Simulation summary

compound & symmetry & case & functional & result \\
\hline
CuAsS & P-3m1 & -2.4% biaxial strain in the (10-10) plane, other dimensions held & MACE-MPA-0 (machine-learned potential) & strain energy 11.57 meV atom⁻¹; avg. in-plane stress (+ = tension) -4.106 GPa \\
orthorhombic Al1 As2 In3 Sb2 & Pmm2 & +2% uniaxial strain parallel to [010] & GAM & strain energy 2.470 meV atom⁻¹; axial stress under uniaxial loading (tensile positive) 1.219 GPa \\
orthorhombic In1 K1 S2 & Pna2$_{1}$ & (100) biaxial strain, ε = -1% & GGA-PBEsol & strain energy 1.204 meV atom⁻¹; avg. in-plane stress (+ = tension) -0.668 GPa \\
rhombohedral Cd1 Hg3 Te7 Zn3 & R3m & (0001) plane strained biaxially by +2.4%, remaining dimensions unchanged & SevenNet-l3i5 (machine-learned potential) & strain energy 9.796 meV atom⁻¹; avg. in-plane stress (+ = tension) 1.845 GPa \\
rhombohedral Hg2 S2 Te3 Zn3 & R3m & -3% uniaxial strain parallel to [1-100] & N12 & strain energy 3.890 meV atom⁻¹; axial stress under uniaxial loading (tensile positive) -1.516 GPa \\
monoclinic As1 Ga1 In2 P1 Sb1 & Cm & [100], [010] shear strain component = +1.12% & r²SCAN & strain energy 0.274 meV atom⁻¹; shear component of the stress tensor 0.283 GPa \\
calcite-type magnesium carbonate & - & -4.5% strain along the [1-100] axis, no transverse cell relaxation & GGA-PBEsol & strain energy 17.62 meV atom⁻¹; axial stress under uniaxial loading (tensile positive) -13.56 GPa \\
GeC & R-3m & -1.5% biaxial strain in the (0001) plane & PBEsol+D3(BJ) & strain energy 9.119 meV atom⁻¹; avg. in-plane stress (+ = tension) -7.590 GPa \\